Br1 Ca2 H2 I1 (#99) by PET-MAD-S 1.6+D3(BJ) (machine-learned potential) => volume of the unit cell 126.0 Å³, number of formula units Z 1
Ca2 Hf1 S6 Zr1 (#14) by DFT-r2SCAN => volume of the unit cell 441.2 Å³, number of formula units Z 2
N4 Si2 Ti1 (#11) by DFT-r2SCAN => volume of the unit cell (14 atoms) 160.9 Å³
Ca2 Fe3 O7 (#160) by r²SCAN+U => volume of the unit cell (hexagonal axes, 72 atoms) 1151 Å³
Ge2 Si4 V1 W2 (#8) by DFT-r2SCAN => volume of the unit cell 246.9 Å³, number of atoms in the cell 18
ScFeCo3B4 (Pmn21) by DFT-PBE => volume of the unit cell 167.2 Å³, number of atoms in the cell 18
Cu2HgSiSSe3 (Cm) by PET-OMAD-S (machine-learned potential) => volume of the unit cell (Z = 2) 338.3 Å³, volume per atom 21.14 Å³
S1 Se1 Sn2 Te2 (#5) by DFT-PBEsol => volume of the unit cell (12 atoms) 360.5 Å³
Mg1 S1 Se2 Te3 Zn5 (#6) by DFT-HSE06 => volume of the unit cell (Z = 1) 311.6 Å³
Ag1 Cu1 La2 (#38) by PET-OMat-S (machine-learned potential) => volume of the unit cell 215.4 Å³, number of formula units Z 2
B1 K1 O2 (#167) by DFT-PBEsol => volume of the unit cell (hexagonal axes) 1018 Å³, number of atoms in the cell 72
Al2 In1 N3 (#44) by DFT-PBEsol => volume of the unit cell 142.8 Å³, number of formula units Z 2
orthorhombic Ru2Si3 by r²SCAN0 => volume of the unit cell (Z = 8) 534.8 Å³
O1 Tl2 Y1 (#129) by DFT-r2SCAN => volume of the unit cell 177.5 Å³, number of atoms in the cell 8, volume per atom 22.19 Å³
spinel CuRh2S4 by r²SCAN+D4 => volume of the unit cell 930.7 Å³, number of formula units Z 8, volume per atom 16.62 Å³
Co1 Mo1 Rh2 (#25) by PET-OMat-S (machine-learned potential) => volume of the unit cell 107.8 Å³, number of atoms in the cell 8, volume per atom 13.48 Å³
B1 Be3 C1 Li1 O7 (#1) by DFT-r2SCAN => volume of the unit cell (13 atoms) 115.0 Å³
AgSn (P63/mmc) by PET-MAD-S 1.6 (machine-learned potential) => volume of the unit cell (Z = 2) 92.74 Å³
B2 MgAu (#221) by DFT-PBE => volume of the unit cell 36.17 Å³, number of formula units Z 1
Ca4Cu2Te3 (P-3m1) by DFT-PBEsol => volume of the unit cell (Z = 1) 240.7 Å³
Hf1 Mo1 Ni1 Ti1 (#99) by DFT-r2SCAN => volume of the unit cell 63.24 Å³, number of atoms in the cell 4
Cd4 S1 Se1 Te2 (#111) by PET-OMat-S+D3(BJ) (machine-learned potential) => volume of the unit cell 245.2 Å³, number of formula units Z 1
Ag1 Au3 (#65) by DFT-r2SCAN => volume of the unit cell (8 atoms) 139.6 Å³
GaBNAs (P-6m2) by MACE-MPA-0+D3(BJ) (machine-learned potential) => volume of the unit cell 60.27 Å³, number of atoms in the cell 4